When Ag₃SiTe₄ in No. 121 is calculated with GGA-PBEsol, the volume of the conventional unit cell (16 atoms) is 471.0 Å³.
When CoFeSe₃ in No. 36 is calculated with GGA-PBEsol, the volume of the conventional unit cell (20 atoms) is 307.1 Å³.
We ran r2SCAN+rVV10 on Pb₂H₄O₂SSe in No. 7 and found that its volume of the conventional unit cell (20 atoms) is 338.1 Å³.
When SrAgAs in P63/mmc is calculated with DFT-LDA, the volume of the conventional unit cell is 139.4 Å³ and the number of atoms in the cell is 6.
We ran GGA-PBEsol on GeSi₃ in No. 156 and found that its volume of the conventional unit cell (4 atoms) is 82.91 Å³ and its volume per atom is 20.73 Å³.
When AgAuZnLa in No. 160 is calculated with r2SCAN+SOC, the volume of the conventional unit cell (hexagonal axes) is 267.8 Å³, the number of atoms in the cell is 12 and the volume per atom is 22.32 Å³.
We ran PET-OMat-S (machine-learned potential) on Ga₄NbHf in No. 47 and found that its volume of the conventional unit cell (Z = 1) is 103.9 Å³ and its volume per atom is 17.32 Å³.
We ran PET-OMat-S (machine-learned potential) on MnPdFe₂ in No. 156 (remark: not the ground state) and found that its volume of the conventional unit cell (4 atoms) is 49.51 Å³.